First-principles data

Q: What does r2SCAN+rVV10 give for MgN2Sn [P-4m2, no. 115]?
A: The ρ is 5.15 g/cm3, the decomposition energy (negative if stable) is 29 meV per atom and the cohesive energy is 4.24 eV atom⁻¹.

Task: estimate the hybrid DFT (HSE06) result for AgBi2RbS4 [C2, no. 5].
Answer: ρ 4.822 g/cm3, average nearest-neighbor distance ⟨dNN⟩ 2.588 angstrom, a 8.373 angstrom, unit-cell parameter b 10.03 angstrom, unit-cell parameter c 7.089 angstrom and interaxial angle β in the conventional cell 121.2 °

Q: What does DFT (r2SCAN) give for Ba2CuAl [R3m]?
A: The ρ is 3.785 g/cm3, the average nearest-neighbor distance ⟨dNN⟩ is 3.022 angstrom, the a is 4.540 angstrom, the unit-cell parameter c is 26.93 angstrom and the average distance from the Al site to its 3 nearest neighbors is 2.621 angstrom.

Q: What does r2SCAN+rVV10 give for Ga2GeTe [P-4m2, no. 115]?
A: The ρ is 5.40 g/cm3, the decomposition energy (negative if stable) is 10 meV per atom and the cohesive energy is 3.36 eV atom⁻¹.

Task: estimate the r2SCAN+rVV10 result for Hf0.76Al0.24O1.88 glass (remark: a learned potential made the glass).
Answer: mass density 8.272 g/cm3, E-modulus 148.617 GPa, mean coordination of the cations 6.010, bond length averaged over all bonds 2.055 angstrom and ΔEf -3.613 eV atom⁻¹

Q: What does r2SCAN+rVV10 give for amorphous Zn62Sn38 oxide (remark: a learned potential made the glass)?
A: The mass density is 6.136 g/cm3, the E-modulus is 110.144 GPa, the mean coordination of the cations is 4.901, the bond length averaged over all bonds is 2.023 angstrom and the ΔEf is -1.667 eV atom⁻¹.

Q: What does DFT (r2SCAN) give for Al3CoO6 [R3, no. 146] (no spin)?
A: The ρ is 4.61 g/cm3 and the cohesive energy is 6.05 eV atom⁻¹.

Task: estimate the DFT (r2SCAN) result for GaO3Si [P-31m, no. 162].
Answer: ρ 4.21 g/cm3, decomposition energy (negative if stable) 236 meV per atom and cohesive energy 5.46 eV atom⁻¹

Q: What does DFT (r2SCAN) give for LaB2C2 [P4/mbm]?
A: The ρ is 5.28 g/cm3, the decomposition energy (negative if stable) is -80 meV per atom, the cohesive energy is 6.82 eV atom⁻¹ and the electronic density of states at the Fermi level N(EF) is 0.18 per eV per atom.

Task: estimate the DFT (r2SCAN) result for GaLaS5Sr2 [Pna21, no. 33].
Answer: ρ 4.09 g/cm3, decomposition energy (negative if stable) 84 meV per atom and cohesive energy 4.77 eV atom⁻¹

Task: estimate the r2SCAN+rVV10 result for Cu2FPSe4 [P21212, no. 18].
Answer: ρ 4.79 g/cm3, decomposition energy (negative if stable) 30 meV per atom, cohesive energy 3.47 eV atom⁻¹ and electronic density of states at the Fermi level N(EF) 0.68 per eV per atom

Task: estimate the r2SCAN+rVV10 result for Sn0.42Zn0.4Ga0.18O1.51 glass (remark: a learned potential made the glass).
Answer: mass density 6.079 g/cm3, E-modulus 113.590 GPa, mean coordination of the cations 5.021, bond length averaged over all bonds 2.012 angstrom and ΔEf -1.745 eV atom⁻¹

Q: What does DFT (r2SCAN) give for Ga5Sc4Zr [P4/mmm, no. 123]?
A: The ρ is 5.54 g/cm3.

Q: What does DFT (r2SCAN) give for O4Sc7Zr [P1, no. 1]?
A: The ρ is 4.18 g/cm3, the decomposition energy (negative if stable) is 67 meV per atom, the cohesive energy is 5.85 eV atom⁻¹ and the electronic density of states at the Fermi level N(EF) is 0.44 per eV per atom.

Task: estimate the r2SCAN+D3(BJ) result for Re3S4Te2 [P3m1, no. 156].
Answer: ρ 8.376 g/cm3, average nearest-neighbor distance ⟨dNN⟩ 2.494 angstrom, a 3.321 angstrom, unit-cell parameter c 19.55 angstrom and average distance from the Re site to its 6 nearest neighbors 2.495 angstrom

Task: estimate the r2SCAN+rVV10 result for Si0.38Ti0.38Hf0.24O2 glass (remark: a learned potential made the glass).
Answer: mass density 4.559 g/cm3, E-modulus 109.262 GPa, mean coordination of the cations 5.010, bond length averaged over all bonds 1.882 angstrom and ΔEf -3.239 eV atom⁻¹

Task: estimate the r2SCAN+U result for Ca8La8NiCo7Nb8O48 [P1].
Answer: ρ 5.72 g/cm3 and decomposition energy (negative if stable) -1 meV per atom

Task: estimate the DFT (r2SCAN) result for Cu3PS4 [Pmn21, no. 31].
Answer: ρ 4.24 g/cm3, decomposition energy (negative if stable) -64 meV per atom and cohesive energy 3.73 eV atom⁻¹

Q: What does DFT (r2SCAN) give for B2 AlPd?
A: The ρ is 7.80 g/cm3, the cohesive energy is 4.74 eV atom⁻¹ and the electronic density of states at the Fermi level N(EF) is 0.297 per eV per atom.
In experiments on it, the density is 7.812 g/cm³ (cubic, phase stable above 1128 K, X-ray).

Task: estimate the DFT (r2SCAN) result for CoCsH3K [C2/m, no. 12].
Answer: ρ 2.23 g/cm3, decomposition energy (negative if stable) 211 meV per atom, cohesive energy 2.25 eV atom⁻¹ and electronic density of states at the Fermi level N(EF) 0.22 per eV per atom

Q: What does DFT (r2SCAN) give for Mg3S5Sr2 [C2/m, no. 12]?
A: The ρ is 3.09 g/cm3, the decomposition energy (negative if stable) is 68 meV per atom and the cohesive energy is 4.27 eV atom⁻¹.

Task: estimate the DFT (r2SCAN) result for Cs2O6SnTe [R3, no. 146].
Answer: ρ 5.104 g/cm3, average nearest-neighbor distance ⟨dNN⟩ 2.131 angstrom, a 5.480 angstrom, unit-cell parameter c 22.82 angstrom and average distance from the Cs site to its 6 nearest neighbors 3.229 angstrom

Task: estimate the a learned potential result for Si0.11Sb0.22Te0.583S0.087 glass.
Answer: mass density 5.124 g/cm3, atomic number density ρ0 28.828 atoms/nm³ and average CN 2.791

Q: What does DFT (r2SCAN) give for Sr2IrO3 [Immm]?
A: The ρ is 7.60 g/cm3, the decomposition energy (negative if stable) is 97 meV per atom, the cohesive energy is 5.39 eV atom⁻¹ and the electronic density of states at the Fermi level N(EF) is 0.25 per eV per atom.

Task: estimate the DFT (r2SCAN) result for Al2GaV3Zn6 [C2/m, no. 12].
Answer: ρ 6.747 g/cm3, average nearest-neighbor distance ⟨dNN⟩ 2.655 angstrom, a 9.392 angstrom, unit-cell parameter b 5.324 angstrom, unit-cell parameter c 6.585 angstrom and interaxial angle β in the conventional cell 91.48 °

Task: estimate the r2SCAN+rVV10 result for amorphous Si59Al24Ba17 oxide (remark: a learned potential made the glass).
Answer: mass density 3.08 g/cm3

Task: estimate the DFT (r2SCAN) result for As2BeGe [I-42d, no. 122].
Answer: ρ 4.85 g/cm3, decomposition energy (negative if stable) -65 meV per atom and cohesive energy 3.59 eV atom⁻¹

Task: estimate the DFT (r2SCAN) result for AlSc2Si [Amm2, no. 38].
Answer: ρ 3.07 g/cm3, decomposition energy (negative if stable) 55 meV per atom, cohesive energy 4.74 eV atom⁻¹ and electronic density of states at the Fermi level N(EF) 0.58 per eV per atom

Q: What does DFT-PBEsol give for As2Ba2Zn [Ibam, no. 72]?
A: The ρ is 5.51 g/cm3 and the decomposition energy (negative if stable) is -55 meV per atom.

Task: estimate the r2SCAN+rVV10 result for GeHf2Sb3 [P-4m2, no. 115].
Answer: ρ 9.99 g/cm3, decomposition energy (negative if stable) 3 meV per atom, cohesive energy 4.83 eV atom⁻¹ and electronic density of states at the Fermi level N(EF) 0.31 per eV per atom

Q: What does DFT (r2SCAN) give for AlS5Sr2Zr [Cmc21, no. 36]?
A: The ρ is 3.66 g/cm3.

Q: What does DFT (r2SCAN) give for I2NiO6 [P3, no. 143]?
A: The ρ is 5.32 g/cm3, the decomposition energy (negative if stable) is 22 meV per atom and the cohesive energy is 3.19 eV atom⁻¹.
Experiment gives I2NiO6 (phase not stated) a density of 5.07 g/cm³ (298 K).